{"formula": "Ni2CuAu9", "sg": "Cmmm", "xc": "EAM (force field)", "min. optical phonon freq. at Γ (imag. as negative) [cm-1]": 61.90}
{"formula": "ScCuSrSe2S", "sg": "Cmcm", "case": "V_{S}", "xc": "r2SCAN with HSE06 band edges", "remark": "further charges may be stable", "E_ZPL (hole capture, initial charge +1) [eV]": 0.81, "reorganization energy for hole capture by the q = +1 defect [eV]": 0.41, "mean phonon energy ħω for hole capture at q = +1 [meV]": 20, "HR factor S, lower limit (h⁺ capture, charge state +1)": 20.8, "classical hole capture barrier (q = +1) [eV]": 0.10, "peak photon energy emitted if hole capture by the +1 charge state is radiative [eV]": 0.40}
{"formula": "zircon-type neodymium orthovanadate", "xc": "DFT-PBE", "ΔEf [eV/atom]": -3.01}
{"formula": "SnMnTlKI6", "sg": "R3", "xc": "DFT (LDA)", "calculated band gap [eV]": 0.60}
{"formula": "C-type scandium sesquioxide", "case": "C_{O}", "xc": "DD-RSH-CAM", "zero-phonon line for electron capture in charge state +3 [eV]": 3.68, "dFC (electron capture, initial charge state +3) [eV]": 2.08, "luminescence peak if a centre of charge +3 captures an electron radiatively [eV]": 1.60, "photoluminescence linewidth at 300 K for recombination of a conduction-band electron with the defect in charge state +3 [eV]": 0.84}
{"formula": "Ca5SeS4", "sg": "C2/m", "case": "electron carriers", "xc": "HSE06 with spin–orbit coupling", "maximum power factor per unit relaxation time (PF/τ) at 300 K [×10¹⁰ W/(m K² s)]": 10, "maximum power factor per unit relaxation time (PF/τ) at 600 K [×10¹⁰ W/(m K² s)]": 30, "maximum power factor per unit relaxation time (PF/τ) at 900 K [×10¹⁰ W/(m K² s)]": 54}
{"formula": "TaNi2Ga/H-terminated diamond (111)", "xc": "r2SCAN with HSE06 band edges", "remark": "this method failed its lab check", "electron Schottky barrier [eV]": 4.79, "hole Schottky barrier [eV]": 0.50}
{"formula": "YSb on InAs(001)", "xc": "r2SCAN with HSE06 band edges", "remark": "this method failed a lab check: a barrier's change between two contacts on one III–V crystal; this method failed a lab check: a barrier's change between two nitrides or other such compounds on Si or Ge", "electron Schottky barrier [eV]": -0.49, "hole Schottky barrier [eV]": 0.74}
{"formula": "Ca2PuO4", "sg": "Pbam", "xc": "r2SCAN+U", "average net Bader charge per Ca atom [e]": 1.57, "average net Bader charge per Pu atom [e]": 2.36, "average net Bader charge per O atom [e]": -1.37}
{"formula": "PdZr2H2", "sg": "I4/mmm", "xc": "DFT-r2SCAN", "reflectivity (450 nm) [%]": 34, "reflectivity (550 nm) [%]": 41, "reflectivity (633 nm) [%]": 51, "reflectivity (650 nm) [%]": 53}
{"formula": "ZnCu3Y2Ge4", "sg": "P-4m2", "xc": "DFT-r2SCAN", "ΔEf [eV/atom]": -0.50}
{"formula": "Sc3Ir2Pd", "sg": "P4/mmm", "xc": "DFT-r2SCAN", "imaginary dielectric function ε2 (interband only) at 0.5 eV": 83, "imaginary dielectric function ε2 (interband only) at 0.75 eV": 48, "imaginary dielectric function ε2 (interband only) at 1 eV": 35, "imaginary dielectric function ε2 (interband only) at 1.25 eV": 34, "imaginary dielectric function ε2 (interband only) at 1.5 eV": 22, "imaginary dielectric function ε2 (interband only) at 2 eV": 11}
{"formula": "alpha-hexaboron monoxide", "xc": "BEEF-vdW", "polycrystalline shear modulus G [GPa]": 209, "isotropic modulus of elasticity E [GPa]": 480, "orientation-averaged Poisson's ratio": 0.147, "elastic modulus C11 [GPa]": 583, "elastic modulus C12 [GPa]": 118, "elastic modulus C13 [GPa]": 49.3, "measured": "shear modulus 204 GPa, Young's modulus 470 GPa (ceramic, 298 K, with <1% boron, extrapolated to zero porosity)"}
{"formula": "Ta2Si/Si (111), with interfacial Se", "xc": "r2SCAN with HSE06 band edges", "remark": "this method failed its lab check", "electron Schottky barrier [eV]": 0.37, "hole Schottky barrier [eV]": 0.75}
{"formula": "Hf2ZrSiO8", "sg": "P-42m", "case": "on the lattice of Hf2ZrTiO8", "xc": "DFT-PBEsol", "remark": "doubtful", "hole effective mass mh* harmonically averaged over directions [m_e]": 2.805}
{"formula": "PdNiBa6(10-10)", "sg": "P-31c", "case": "terminated by Ba4Pd over Ba4Ni2", "xc": "DFT-r2SCAN", "Δz of surface Pd (positive away from the slab center) [angstrom]": -0.41}